Computed values

Ga2Al3 (R-3m, No. 166) was studied in revTPSS, where its cell volume (hexagonal axes) equals 246.6 Å³, its number of atoms in the cell equals 15 and its volume per atom equals 16.44 Å³. Within SevenNet-0 (machine-learned potential), monoclinic GaAlO3 (C2/m) is found to have a cell volume (20 atoms) of 203.6 Å³. MgLu2C2 (P-3m1) was studied in PET-OMAD-S (machine-learned potential), where its cell volume (5 atoms) equals 73.50 Å³ and its volume per atom equals 14.70 Å³. Within DFT-LDA, Ga2AlAs3 (I-4m2, No. 119) is found to have a cell volume (Z = 2) of 266.0 Å³ and a volume per atom of 22.16 Å³. Within PET-OMAD-S (machine-learned potential), TiSn3S6Se2 (R-3m, No. 166) is found to have a cell volume (hexagonal axes, 36 atoms) of 825.8 Å³. Within MACE-MPA-0 (machine-learned potential), Sc2InGaS6 (R3, No. 146) is found to have a cell volume (hexagonal axes, 30 atoms) of 628.5 Å³. Rb2Li3Mn3O8 (P222, No. 16) was studied in r2SCAN+U, where its cell volume (Z = 1) equals 268.8 Å³. Within r²SCAN, HfCoAs (Pnma) is found to have a cell volume (12 atoms) of 175.7 Å³ and a volume per atom of 14.64 Å³. Within r2SCAN+rVV10, MoWSe2Te2 (P-6m2, No. 187) is found to have a cell volume of 138.2 Å³ and a number of formula units Z of 1. Within r2SCAN+rVV10, Pb3Po2I2 (C2/m, No. 12) is found to have a cell volume of 553.0 Å³ and a number of atoms in the cell of 14. Within AM05, Fr2Ga2Bi2O (C2/m, No. 12) is found to have a cell volume (14 atoms) of 465.7 Å³ and a volume per atom of 33.27 Å³. Within PET-OMat-S (machine-learned potential), AlInTe2 (Cm, No. 8) is found to have a cell volume of 234.7 Å³ and a number of atoms in the cell of 8. NbRuSi (F-43m) was studied in MACE-MPA-0 (machine-learned potential), where its cell volume (12 atoms) equals 212.8 Å³. Within WC, D022 TaAl3 (I4/mmm) is found to have a cell volume of 125.2 Å³ and a number of atoms in the cell of 8. Within GGA-PBEsol, In3GaP4 (Cmmm, No. 65) is found to have a cell volume of 310.2 Å³ and a number of formula units Z of 2. Within GGA-PBEsol, Sr3NiO4 (R-3c, No. 167) is found to have a cell volume (hexagonal axes) of 724.0 Å³, a number of formula units Z of 6 and a volume per atom of 15.08 Å³. LiYAg2P2 (P-3m1, No. 164) was studied in GGA-PBEsol, where its cell volume equals 101.4 Å³, its number of formula units Z equals 1 and its volume per atom equals 16.90 Å³. Within PET-OMat-S (machine-learned potential), MgIn2Sc3Cu6 (Immm, No. 71) is found to have a cell volume (Z = 2) of 393.3 Å³ and a volume per atom of 16.39 Å³. Within r²SCAN, Rb2OsTaO6 (Imma, No. 74) is found to have a cell volume of 595.6 Å³ and a number of formula units Z of 4. Within PET-OMAD-S (machine-learned potential), Al5AsSe4 (Immm, No. 71) is found to have a cell volume (20 atoms) of 382.9 Å³. Mg4ZnS5 (I4/m, No. 87) was studied in r2SCAN+rVV10, where its cell volume (20 atoms) equals 344.0 Å³. Within MACE-MPA-0 (machine-learned potential), alpha-HFeO2 is found to have a cell volume of 146.2 Å³ and a number of formula units Z of 4. Within MS-B86bl, Co3RuAl4 (Im-3m) is found to have a cell volume of 191.4 Å³ and a number of formula units Z of 2. HfZrSe4 (C2/m, No. 12) was studied in PET-OMat-S+D3(BJ) (machine-learned potential), where its cell volume (12 atoms) equals 291.9 Å³. Within MACE-MPA-0 (machine-learned potential), YTaO4 (P-4m2, No. 115) is found to have a cell volume (Z = 1) of 70.06 Å³. Within r²SCAN, Heusler NbRu2Ga (Fm-3m) is found to have a cell volume (16 atoms) of 233.4 Å³ and a volume per atom of 14.59 Å³. La2Pt2In (P4/mbm, No. 127) was studied in GGA-PBE, where its cell volume equals 251.2 Å³ and its number of formula units Z equals 2. BaGd2Se3 (P-3m1, No. 164) was studied in GGA-PBEsol (remark: not the ground state), where its cell volume (Z = 1) equals 161.2 Å³. Ru2VGe (Fm-3m, No. 225) was studied in RPBE, where its cell volume (16 atoms) equals 222.6 Å³. PmTaO4 (P21/c) was studied in r²SCAN, where its cell volume (24 atoms) equals 313.7 Å³ and its volume per atom equals 13.07 Å³. Au6Mg5Cu3 (Amm2, No. 38) was studied in r²SCAN, where its cell volume equals 463.2 Å³ and its number of atoms in the cell equals 28. NbCo2B4 (Immm, No. 71) was studied in r2SCAN+rVV10, where its cell volume (Z = 2) equals 116.8 Å³ and its volume per atom equals 8.341 Å³.